Computed values

When TiNiPt2 [I4/mmm] is calculated with DFT (r2SCAN), the mean Bader basin volume (Ti) is 8.7 Å³, the mean Bader basin volume (Ni) is 11.3 Å³ and the mean Bader basin volume (Pt) is 17.9 Å³.

When the In(Hf)-Mg(Hf) complex in monoclinic HfO2 [P21/c] is calculated with hybrid DFT (HSE06) (remark: the host may rearrange around In_Hf–Mg_Hf(0); the host may rearrange around Mg_Hf(+1)), the binding energy (positive if they attract) (In_Hf(-1) + Mg_Hf(+1) → In_Hf–Mg_Hf(0)) is 0.91 eV.

When Ge2TeS [P21/m] is calculated with HSE06+SOC, the undoped conductivity over relaxation time (600 K) is 0.0024 ×10¹⁸ per Ω m s and the undoped conductivity over relaxation time (900 K) is 0.084 ×10¹⁸ per Ω m s.

When Rb2Au2Pb [C2/c] is calculated with DFT (r2SCAN), the calculated band gap with spin-orbit coupling is 0.00 eV.

When RbNb3O6(TeO3)2 [Pbcm] is calculated with DFT (r2SCAN), the mean Bader basin volume (Rb) is 24.4 Å³, the mean Bader basin volume (Nb) is 9.2 Å³, the mean Bader basin volume (Te) is 18.3 Å³ and the mean Bader basin volume (O) is 14.7 Å³.

We ran DFT (r2SCAN) on Ca7V3N9 [P21/m] and found that its volume is 14.1 Å³ per atom.

We ran DFT (r2SCAN) on KNa2NpF6 [R3] and found that its electron mass (in the ab plane) is 2.4 m_e and its electron mass (along c) is 2.2 m_e.

When La8P3NS3 [R-3m] (-2% isotropic strain within the (10-10) plane) is calculated with DFT (PBEsol), the calculated band gap is 0.00 eV.